First-principles data

According to DFT-r2SCAN, LiCdPdF6 in P42nm has a conduction-band effective mass of 2.80 m_e.
At the DFT-r2SCAN level, Sc2BiSe in R-3m shows a real part of the dielectric function at 633 nm of 6.1 and an Im(ε) at 633 nm of 11.
At the DFT-r2SCAN level, Li2Pd3P in R-3m shows an average Bader charge of Li of 0.88 e, an average Bader charge of Pd of -0.48 e and an average Bader charge of P of -0.31 e.
At the DFT-r2SCAN level, Lu2AsO2 in I4/mmm shows a formation enthalpy of -2.90 eV atom⁻¹.
At the DFT-HSE06 level, Sr2HfO4 in P42/ncm shows a calculated band gap of 5.42 eV.
At the HISS level, Y6AsSb5 in C2/m shows a near-Fermi-level density of states (DOS, window half-width ≈ 0.4 eV) of 0.078 states/eV per atom.
At the r2SCAN+rVV10 shifted to the HSE06 gap level, BiHgO2Br in P21/m shows a refractive index at 589 nm at 50° to the c axis of 2.35, a refractive index along the b axis at 589 nm of 2.37 and a principal refractive index at 589 nm (39° from a) of 2.46.
At the r2SCAN with spin–orbit coupling level, electrons in La2Ti2O7 in Cmc21 shows a maximum PF/τ at 300 K with a Seebeck coefficient of at least 100 μV/K in magnitude of 7.1 ×10¹⁰ W/(m K² s).
According to r2SCAN+rVV10 with HSE06 band edges, the point defect V_S in CuSbS3 in R-3 (defect formation energy minimized over growth conditions) has an energy of formation for net charge +2 with the electron chemical potential at the VBM of 0.61 eV, an energy of formation for net charge +1 with the electron chemical potential at the VBM of 1.06 eV, an energy of formation for net charge 0 with the electron chemical potential at the VBM of 1.60 eV, an energy of formation for net charge -1 with the electron chemical potential at the VBM of 2.61 eV and an energy of formation for net charge -2 with the electron chemical potential at the VBM of 3.87 eV.
At the DFT-r2SCAN level, Ta2MoCo in Fm-3m shows an unscreened plasma frequency of 4.79 eV, an RMS Fermi velocity of 4.79 ×10⁵ m/s, a λ × ρ_0 of 10.9 ×10⁻¹⁶ Ω m² and a degree of transport spin polarisation of 40 %.
According to r2SCAN+U shifted to the HSE06 gap, HfMoO4 in I41/amd has a refractive index at 589 nm (E ⊥ c) of 2.47 and an index of refraction along c at a wavelength of 589 nm of 2.49.
At the r2SCAN+U shifted to the HSE06 gap level, Ba2CrZrO6 in I4/mmm shows a refractive index n (λ → ∞) of 2.23, an ε_∞ of 4.98, an index of refraction n for 589 nm light of 2.36, a direct optical absorption onset E_onset at 1 μm⁻¹ of 2.42 eV, a calculated optical absorption onset relative to E_g of 0.63 eV and a direct optical absorption onset E_onset at 10 μm⁻¹ of 3.34 eV.
According to DFT-r2SCAN, Fe5CoSi2 in P-4m2 (remark: metallic, and in good metals electrons carry most of the heat) has a K/μ of 2.26, a longitudinal speed of sound of 6.33 km s⁻¹, a shear-wave speed c_s of 3.34 km s⁻¹, a Debye velocity of 3.73 km s⁻¹, a Debye temperature T_D of 499 K and a glass limit of κ_lat of 1.5 W/(m K).
At the DFT-PBEsol level, Nb4InC2S in P-6m2 shows an average volume per atom of 14.4 Å3/atom.
According to DFT-PBEsol, CoBe3 in Pm-3m has a net magnetic moment μ of 0.00 Bohr magnetons per atom.
At the BEEF-vdW level, Ca3Ag2Cu in Cmmm shows an average volume per atom of 25.7 Å3/atom.